Computed values

compound; space group; theory; remark; result
NpRb2Se6Tm2; C2/m; r2SCAN+rVV10; -; "cell volume (Z = 2) 702.0 Å³; volume per atom 31.91 Å³"
CrSn3; I4/mmm; HSE06; -; cell volume V (Z = 4) 387.1 Å³
Ba2Au; I4/mcm; r²SCAN; -; "cell volume V 493.0 Å³; number of atoms in the cell 12; volume per atom 41.09 Å³"
NaH2OCl; Cmcm; r²SCAN; -; "unit cell volume (40 atoms) 554.7 Å³; volume per atom 13.87 Å³"
Ru; Fm-3m; optB88-vdW; -; "volume of the conventional unit cell (4 atoms) 55.62 Å³; volume per atom 13.91 Å³"
tetragonal SrHfO3; I4/mcm; LDA; -; "conventional cell volume (Z = 4) 262.9 Å³; volume per atom 13.14 Å³"
ClFRb; I4/mmm; PBEsol; -; "unit-cell volume 291.4 Å³; number of atoms in the cell 12"
Nb2O6Ta; P4_2/mnm; PET-OMat-S (machine-learned potential); -; volume of the conventional unit cell (Z = 2) 221.2 Å³
Cu2NiPd7; Amm2; r²SCAN; doubtful; unit cell volume (Z = 2) 278.2 Å³
YCrS3; Pnma; r2SCAN+rVV10; -; unit cell volume (20 atoms) 376.8 Å³
Ga2O2SnTi5; Amm2; HSE06; -; unit cell volume (20 atoms) 293.8 Å³
ordered MoSe1.75S0.25; R3m; HSE06+D3; -; conventional cell volume (hexagonal axes, 36 atoms) 715.4 Å³
Rb3Sc2AlSb3H3; R3; HISS+SOC; -; conventional cell volume (hexagonal axes, 36 atoms) 1080 Å³
CuMnPTi; I4_1/amd; PBE; -; cell volume V (32 atoms) 420.5 Å³
MnSe2Tl; R-3m; r²SCAN; -; "unit cell volume (hexagonal axes, 12 atoms) 286.8 Å³; volume per atom 23.90 Å³"
F6SeZn; R-3; r2SCAN+rVV10; -; "cell volume (hexagonal axes, 24 atoms) 297.1 Å³; volume per atom 12.38 Å³"
N3Ta2V; P-62m; r²SCAN; -; unit-cell volume (Z = 1) 60.54 Å³
Al5As6Ga2InSb2; Pm; MACE-MPA-0 (machine-learned potential); -; "cell volume 409.2 Å³; number of formula units Z 1"
Al3Co2Ni; C2/m; BEEF-vdW; -; "unit cell volume 146.9 Å³; number of atoms in the cell 12; volume per atom 12.25 Å³"
tetragonal CuF3K; I4/mcm; SCAN; -; "unit cell volume 262.0 Å³; number of atoms in the cell 20"
ReFe15; Pm-3m; r²SCAN; -; conventional cell volume (16 atoms) 187.0 Å³
AlGa4N6Sc; P3m1; r2SCAN+rVV10+SOC; -; "unit-cell volume (Z = 1) 139.6 Å³; volume per atom 11.64 Å³"
Cu2GaInPd2; P-6m2; PBE; -; "unit-cell volume 90.30 Å³; number of formula units Z 1"
InRbSe2; R-3m; r2SCAN+rVV10; -; "volume of the conventional unit cell (hexagonal axes) 340.2 Å³; number of formula units Z 3"